Simulation summary

In3PO4 (space group #173), Cu_i by r2SCAN with HSE06 band edges → number of unpaired electrons in the +1 charge state 0.00, number of unpaired electrons in the 0 charge state 1
calcite-type scandium borate, F_O by r2SCAN with HSE06 band edges → number of unpaired electrons in the +1 charge state 0.00, number of unpaired electrons in the 0 charge state 1, number of unpaired electrons in the -1 charge state 0.00
Cs4Mg3H10 (space group Cmce), Sr on Cs's site, site 8f at 0 0.05 0.36 by r2SCAN with HSE06 band edges (remark: further charges may be stable) → number of unpaired electrons in the +1 charge state 0.00, number of unpaired electrons in the 0 charge state 1
CuAu-I AlGaAs2, As_Ga by r2SCAN with HSE06 band edges → number of unpaired electrons in the +2 charge state 0.00, number of unpaired electrons in the +1 charge state 1, number of unpaired electrons in the 0 charge state 0.00
polar orthorhombic zirconium oxide, Ni_i by r2SCAN with HSE06 band edges (remark: further charges may be stable) → number of unpaired electrons in the +4 charge state 0.00, number of unpaired electrons in the +3 charge state 1, number of unpaired electrons in the +2 charge state 2, number of unpaired electrons in the +1 charge state 1, number of unpaired electrons in the 0 charge state 0.00, number of unpaired electrons in the -2 charge state 0.00
MoCu2Se4 (space group #111), Mo_i by r2SCAN+rVV10 with HSE06 band edges → number of unpaired electrons in the +1 charge state 1, number of unpaired electrons in the 0 charge state 0.00
calcium pyrotantalate (Ca2Ta2O7) (space group #12), Cl_O, on the 8j site with fractional coordinates 0.23, 0.16, 0.21 by r2SCAN with HSE06 band edges → number of unpaired electrons in the +1 charge state 0.00, number of unpaired electrons in the 0 charge state 1, number of unpaired electrons in the -1 charge state 0.00
cadmium(II) sulfide (CdS) (space group #186), N_S, Wyckoff site 2b, x = 1/3, y = 2/3, z = 0.44 by r2SCAN+rVV10 with HSE06 band edges → number of unpaired electrons in the +3 charge state 2, number of unpaired electrons in the +2 charge state 1, number of unpaired electrons in the +1 charge state 0.00, number of unpaired electrons in the 0 charge state 1, number of unpaired electrons in the -1 charge state 0.00
tritin tetroxide (Sn3O4) (space group #135), N_O, Wyckoff position 8h (0.1, 0.62, 0) by r2SCAN with HSE06 band edges (remark: further charges may be stable) → number of unpaired electrons in the 0 charge state 1, number of unpaired electrons in the -1 charge state 0.00
ZnMgS2 (space group #115), N_S by r2SCAN with HSE06 band edges → number of unpaired electrons in the +3 charge state 2, number of unpaired electrons in the +1 charge state 0.00, number of unpaired electrons in the 0 charge state 1, number of unpaired electrons in the -1 charge state 0.00
GaMg2CuSe4 (space group #121), F_Se by r2SCAN with HSE06 band edges → number of unpaired electrons in the +1 charge state 0.00, number of unpaired electrons in the 0 charge state 1, number of unpaired electrons in the -1 charge state 0.00
double perovskite YBa2SbO6, N_O by r2SCAN with HSE06 band edges → number of unpaired electrons in the +1 charge state 2, number of unpaired electrons in the 0 charge state 1, number of unpaired electrons in the -1 charge state 0.00
HfBaN2 (space group #129), Ba_Hf by r2SCAN with HSE06 band edges → number of unpaired electrons in the -1 charge state 1, number of unpaired electrons in the -2 charge state 0.00
GeSeS (space group P21/c), Al on Ge's site by r2SCAN+rVV10 with HSE06 band edges (remark: further charges may be stable) → number of unpaired electrons in the 0 charge state 1, number of unpaired electrons in the -1 charge state 0.00
Ba4Ti3O10 (space group Fmm2), F on O's site, site 8c at 0 0.2 0.52 by r2SCAN with HSE06 band edges → number of unpaired electrons in the +1 charge state 0.00, number of unpaired electrons in the 0 charge state 1
InCdAgSe3 (space group #8), Cd_In by r2SCAN+rVV10 with HSE06 band edges (remark: further charges may be stable) → number of unpaired electrons in the 0 charge state 1, number of unpaired electrons in the -1 charge state 0.00
AlInP2 (space group #115), Sn_In by r2SCAN with HSE06 band edges (remark: further charges may be stable) → number of unpaired electrons in the +1 charge state 0.00, number of unpaired electrons in the 0 charge state 1
yttrium aluminium monoclinic (Y4Al2O9), Zr_Y, Wyckoff 4e, x = 0.02, y = 0.1, z = 0.31 by r2SCAN with HSE06 band edges (remark: further charges may be stable) → number of unpaired electrons in the +1 charge state 0.00, number of unpaired electrons in the 0 charge state 1
baghdadite (ZrCa3Si2O9), F_O, Wyckoff 4e, x = 0.34, y = 0.61, z = 0.02 by r2SCAN with HSE06 band edges → number of unpaired electrons in the +1 charge state 0.00, number of unpaired electrons in the 0 charge state 1, number of unpaired electrons in the -1 charge state 0.00
pretulite (scandium orthophosphate), Hf_Sc by r2SCAN with HSE06 band edges (remark: further charges may be stable) → number of unpaired electrons in the +1 charge state 0.00, number of unpaired electrons in the 0 charge state 1
DyAl3Cl12 (space group P3112), Mg on Al's site, site 3b at 0.93 0.07 5/6 by r2SCAN+rVV10 with HSE06 band edges (remark: further charges may be stable) → number of unpaired electrons in the 0 charge state 1, number of unpaired electrons in the -1 charge state 0.00
rhodium trifluoride (RhF3) (space group #167), V_Rh by r2SCAN with HSE06 band edges → number of unpaired electrons in the +1 charge state 4, number of unpaired electrons in the 0 charge state 3, number of unpaired electrons in the -1 charge state 2, number of unpaired electrons in the -2 charge state 1, number of unpaired electrons in the -3 charge state 0.00
yttrium niobate (YNbO4) (space group #12), V_O, 4i site at (0.13, 0, 0.97) by r2SCAN with HSE06 band edges (remark: further charges may be stable; By its imaginary polar vibration the perfect crystal would distort at 0 K, and these numbers are for the undistorted form) → number of unpaired electrons in the +2 charge state 0.00, number of unpaired electrons in the +1 charge state 1, number of unpaired electrons in the 0 charge state 2
tetragonal barium titanium oxide, Ru_Ti by r2SCAN with HSE06 band edges (remark: By its imaginary polar vibration the perfect crystal would distort at 0 K, and these numbers are for the undistorted form) → number of unpaired electrons in the -2 charge state 0.00